Simulation summary

When BaB6 [Pm-3m] is calculated with PET-MAD-S 1.6 (machine-learned potential), the conventional cell volume is 77.85 Å³ and the number of atoms in the cell is 7.
We ran PET-OMat-S (machine-learned potential) on YTaN2 [P63/mmc, no. 194] and found that its unit-cell volume is 97.37 Å³ and its number of formula units Z is 2.
When Zn2SnGeAs4 [C2, no. 5] is calculated with r2SCAN, the unit-cell volume (16 atoms) is 382.7 Å³ and the volume per atom is 23.92 Å³.
We ran PET-OMAD-S (machine-learned potential) on InGa2N3 [Imm2, no. 44] and found that its cell volume V is 151.7 Å³ and its number of atoms in the cell is 12.
When Zr2As2SeS [Imm2, no. 44] is calculated with r2SCAN, the volume of the conventional unit cell is 240.2 Å³ and the number of atoms in the cell is 12.
When Fe3Pd [P-3m1, no. 164] is calculated with PBEsol, the cell volume V (Z = 4) is 198.9 Å³.
When rhombohedral LaAlO3 [R-3c] is calculated with PBEsol, the unit cell volume (hexagonal axes) is 323.7 Å³ and the number of atoms in the cell is 30.
We ran r2SCAN on Fe2CoSi [P4/nmm, no. 129] and found that its unit cell volume (8 atoms) is 87.20 Å³ and its volume per atom is 10.90 Å³.
When TaW [Cmmm, no. 65] is calculated with EAM (force field), the unit cell volume (4 atoms) is 67.06 Å³.
We ran MEAM (force field) on L10 NiCu and found that its unit cell volume is 22.70 Å³ and its number of atoms in the cell is 2.
When La4NiPt3Si4 [C2, no. 5] is calculated with HSE06, the unit cell volume is 519.2 Å³ and the number of formula units Z is 2.
We ran PBEsol on Hf3SnO8 [P-4m2, no. 115] and found that its unit cell volume (12 atoms) is 133.0 Å³.
We ran r2SCAN on MnCoRhGe [F-43m] and found that its unit-cell volume (16 atoms) is 204.6 Å³.
When Ca3S5O [Imm2, no. 44] is calculated with HSE06, the conventional cell volume is 407.5 Å³, the number of atoms in the cell is 18 and the volume per atom is 22.64 Å³.
When Pd3Ag [I4/mmm, no. 139] is calculated with WC, the volume of the unit cell (Z = 2) is 121.2 Å³ and the volume per atom is 15.15 Å³.
When Zr2Ni3P3 [Pnma] is calculated with r2SCAN, the volume of the conventional unit cell is 445.1 Å³ and the number of atoms in the cell is 32.